Computed values

We ran DFT (PBEsol) on Mn3NPt [No. 166] and found that its volume of the unit cell (hexagonal axes, Z = 3) is 165.0 Å³.

When Cd2GeSe4 [No. 121] is calculated with DFT (PBEsol), the volume of the unit cell (Z = 2) is 386.4 Å³.

We ran DFT (PBEsol) on NaMg [Pmmn] and found that its volume of the unit cell (4 atoms) is 108.6 Å³.

We ran revPBE on RbAsO3 [Pm-3m] and found that its volume of the unit cell is 63.33 Å³, its number of atoms in the cell is 5 and its volume per atom is 12.67 Å³.

We ran DFT (r2SCAN) on Ba5Pt2Au [Cmcm] and found that its volume of the unit cell is 1452 Å³ and its number of atoms in the cell is 32.

We ran rVV10 on MoSSe [P3m1] and found that its volume of the unit cell is 59.09 Å³ and its number of atoms in the cell is 3.

When As6CoNi [No. 12] is calculated with DFT (r2SCAN), the volume of the unit cell (Z = 4) is 565.1 Å³ and the volume per atom is 17.66 Å³.

We ran DFT (r2SCAN) on Ag9Au3Mg2Pd2 [No. 38] and found that its volume of the unit cell is 543.7 Å³ and its number of formula units Z is 2.

We ran DFT (r2SCAN) on GaInLa3 [No. 69] and found that its volume of the unit cell is 1216 Å³ and its number of atoms in the cell is 40.

We ran MACE-MPA-0 (machine-learned potential) on HfRh4Zr [No. 216] and found that its volume of the unit cell is 397.4 Å³, its number of formula units Z is 4 and its volume per atom is 16.56 Å³.

We ran DFT (r2SCAN) on PbSrPt2O6 [P-6m2] and found that its volume of the unit cell is 142.4 Å³ and its number of formula units Z is 1.

We ran MACE-MPA-0 (machine-learned potential) on Co3CuNi2 [No. 156] and found that its volume of the unit cell (Z = 1) is 66.52 Å³.

When GaKTe2 [No. 140] is calculated with r2SCAN+rVV10, the volume of the unit cell is 503.7 Å³ and the number of atoms in the cell is 16.

When CeLi2SSe2 [No. 65] is calculated with DFT (r2SCAN), the volume of the unit cell is 286.9 Å³ and the number of atoms in the cell is 12.

When Cd3S2Se [P3m1] is calculated with PET-OMat-S (machine-learned potential), the volume of the unit cell (6 atoms) is 164.2 Å³ and the volume per atom is 27.36 Å³.

We ran GFN1-xTB (tight binding) on AlGa2P3 [Imm2] and found that its volume of the unit cell is 265.1 Å³ and its number of formula units Z is 2.